formula	space group	theory	result
C₂₄H₄₈N₂O₂	P-1	r²SCAN+rVV10	conventional cell volume 551.8 Å³; number of atoms in the cell 76
fully lithiated graphite (LiC₆)	-	DFT-PBEsol	unit-cell volume 58.78 Å³; number of atoms in the cell 7
Ga₃AsSe₃	R3m	r²SCAN+rVV10	unit cell volume (hexagonal axes, 21 atoms) 496.6 Å³
Ba2Y2CuPtO8	Pnma	r²SCAN+U	volume of the unit cell (Z = 4) 776.2 Å³
HgZn2Se3	Imm2	DFT-r2SCAN	cell volume (12 atoms) 297.0 Å³
YTiNbIr₂	I-4m2	PET-OMat-S (machine-learned potential)	unit cell volume 200.8 Å³; number of atoms in the cell 10
chromium trifluoride (CrF₃)	R-3c	HISS	unit cell volume (hexagonal axes, 24 atoms) 296.0 Å³
In₂AgAu₅O₄	Pm	DFT-PBE	unit-cell volume 241.1 Å³; number of atoms in the cell 12
In2PSb	R3m	DFT (LDA)	volume of the unit cell (hexagonal axes) 698.2 Å³; number of atoms in the cell 24
TaSbO₅	Pm	DFT-PBE	volume of the unit cell (7 atoms) 100.2 Å³; volume per atom 14.32 Å³
SiSn	F-43m	LAK	cell volume V (8 atoms) 227.1 Å³; volume per atom 28.38 Å³
triniobium aluminide (Nb₃Al)	P4/mmm	DFT-PBEsol	unit cell volume 68.09 Å³; number of formula units Z 1